- CTeZr2 (R3m): DFT-r2SCAN D(EF) with spin-orbit interaction 0.18 per eV per atom
- NiPtTaTi (P4mm): DFT-r2SCAN D(EF) with spin-orbit interaction 0.53 per eV per atom, cohesion energy calculated with SO coupling 6.01 eV/atom
- IrSiSr2 (Amm2): DFT-r2SCAN D(EF) with spin-orbit interaction 0.46 per eV per atom
- Ag3Sn (Cmcm): DFT-r2SCAN D(EF) with spin-orbit interaction 0.25 per eV per atom
- InTe2 (Cmcm): r2SCAN+rVV10 D(EF) with spin-orbit interaction 0.27 per eV per atom
- AlSnY (I41md): DFT-r2SCAN D(EF) with spin-orbit interaction 0.13 per eV per atom
- Bi4Ca2Ga (I4/mmm): r2SCAN+rVV10 D(EF) with spin-orbit interaction 0.39 per eV per atom
- IrPdTe6 (R-3): r2SCAN+rVV10 D(EF) with spin-orbit interaction 0.48 per eV per atom
- C5ScTa5 (C2/m): DFT-r2SCAN D(EF) with spin-orbit interaction 0.29 per eV per atom, cohesion energy calculated with SO coupling 7.99 eV/atom
- CrSb3Yb (Pbcm): DFT-r2SCAN D(EF) with spin-orbit interaction 0.96 per eV per atom
- half-Heusler PtSbYb: DFT-r2SCAN D(EF) with spin-orbit interaction 1.85 per eV per atom
- Bi3Ca10Sb3 (P-62m): r2SCAN+rVV10 D(EF) with spin-orbit interaction 0.09 per eV per atom
- CsHg3Pd (Pm-3m): DFT-r2SCAN D(EF) with spin-orbit interaction 0.34 per eV per atom
- Bi2O6Pu (Immm): DFT-r2SCAN D(EF) with spin-orbit interaction 0.23 per eV per atom
- Ag2Au2Zn7 (C2/m): DFT-r2SCAN D(EF) with spin-orbit interaction 0.23 per eV per atom
- RhTaV2 (P42/mmc): DFT-r2SCAN D(EF) with spin-orbit interaction 0.58 per eV per atom, cohesion energy calculated with SO coupling 5.80 eV/atom
- Hf2RhGa2 (C2/m): DFT-r2SCAN D(EF) with spin-orbit interaction 0.47 per eV per atom
- RhSbSr (Pnma): DFT-r2SCAN D(EF) with spin-orbit interaction 0.60 per eV per atom
- AgSb2Zr6 (P-62m): DFT-r2SCAN D(EF) with spin-orbit interaction 0.75 per eV per atom
- Ca2Rh3Bi4 (Fmmm): DFT-r2SCAN D(EF) with spin-orbit interaction 0.43 per eV per atom
- B3Ta (C2/m): DFT-r2SCAN D(EF) with spin-orbit interaction 0.20 per eV per atom, cohesion energy calculated with SO coupling 6.99 eV/atom
- AuCl5Fe (P-1): r2SCAN+U+rVV10 D(EF) with spin-orbit interaction 0.04 per eV per atom
- GdTe2 (P4/nmm): r2SCAN+rVV10 D(EF) with spin-orbit interaction 0.21 per eV per atom
- Li3NdSb2 (P-3m1): DFT-r2SCAN D(EF) with spin-orbit interaction 0.03 per eV per atom